cesium sodium technetium oxide (CsNaTcO₄) (space group I-4, tetragonal) by r2SCAN+rVV10 -> E_above_hull 109 meV/atom, cohesive energy (E_coh) 4.62 eV atom⁻¹, calculated density 3.19 g/cm^3
C₁₆H₂₀Gd₂O₂₀S₂ (space group P-1, triclinic) by r2SCAN+rVV10 -> bulk-to-shear modulus ratio 2.26, vl 4.26 km/s, S-wave velocity VS 2.25 km/s, average speed of sound 2.51 km/s, Debye temperature 349 K, minimal lattice thermal conductivity (k_min) 1.1 W/mK
W₂MnRu intermetallic (space group Fm-3m, cubic) by DFT-PBEsol (remark: doubtful: the cell is unstable against strain in DFT) -> stiffness matrix element C11 235.1 GPa, stiffness matrix element C12 320.8 GPa, stiffness matrix element C44 100.4 GPa
CoReF6 (space group R-3) by r2SCAN+U -> Co spin moment magnitude (with SOC) 2.63 μB, Re spin moment magnitude (with SOC) 1.44 μB, net spin magnetic moment including spin–orbit interaction 0.06 μB per formula unit
amorphous Ga2O3, interstitial N, mean over sites by DFT-r2SCAN (remark: the same calculation in HSE06 failed its lab check; a learned potential made the glass) -> E(1+/0) - E_VBM 1.36 eV, acceptor ionization energy (0/1−) 1.95 eV, E(1−/2−) - E_VBM 2.12 eV, E(2−/3−) - E_VBM 1.81 eV, E(1+/1−) - E_VBM 1.65 eV, E(0/2−) - E_VBM 2.03 eV
ordered Ga₀.₈Al₀.₂P₀.₈As₀.₂ (space group Imm2, orthorhombic) by BEEF-vdW -> average volume per atom 21.5 Å3/atom
barium copper manganese telluride (BaCuMnTe₃) (space group Cmcm, orthorhombic) by r2SCAN+rVV10 -> electric field gradient Vzz at Ba -1.15 ×10²¹ V/m², η of the EFG at Ba 0.88, absolute value of the nuclear quadrupole coupling constant of barium 6.54 MHz, highest pure quadrupole resonance frequency of barium 3.67 MHz, electric field gradient Vzz at Cu -0.40 ×10²¹ V/m², η of the EFG at Cu 0.67
Na2AgNbSe4 (space group I-42m) by DFT-r2SCAN -> ΔHf -0.91 eV atom⁻¹
ScZn on 6H-SiC(0001) by DFT-r2SCAN -> specific interfacial energy 1.52 J/m2
silver niobium vanadium sulfide (Ag₂NbV₂S₆) (space group P-1, triclinic) by DFT-r2SCAN -> Néel transition temperature 207 K, molecular-field ordering temperature 469 K
Y3PdO6 (space group R-3) by r2SCAN shifted to the HSE06 gap -> calculated absorption onset relative to the band gap 0.00 eV, photon energy at which the direct absorption coefficient reaches 10 μm⁻¹ 2.61 eV, direct absorption coefficient at 589 nm 0.00 per μm, photovoltaic efficiency limit of a 0.5 μm film from direct optical transitions 8.2 %
NiAs-type CoSb, neutral Sb vacancy defect, Sb-rich limit by DFT-r2SCAN (remark: ends as Co on Sb's site beside a vacancy of Co) -> formation energy 2.50 eV
La3Mn4CmO12 (space group Pm) by r2SCAN+U -> average volume per atom 12.2 Å3/atom
AgSrSF (space group P4/nmm, tetragonal), Li atom occupying a Sr lattice site, growth conditions most conducive to defect formation by r2SCAN with HSE06 band edges (remark: The perfect crystal gains by a distortion that a defect or a carrier set off in another calculation, so it is probably unstable at 0 K, and these numbers are for the undistorted form) -> formation energy E_f of the defect with charge 0 for a Fermi level at the top of the valence band 1.65 eV, formation energy E_f of the defect with charge -1 for a Fermi level at the top of the valence band 1.70 eV
scandium lead tin oxide (Sc₂PbSnO₆) (space group R3, rhombohedral) by HSE06+BSE -> BSE refractive index at 589 nm 2.334
cesium cadmium phosphide (CsCdP) (space group P6₃/mmc, hexagonal) by DFT-r2SCAN -> net spin moment 0.00 μ_B/atom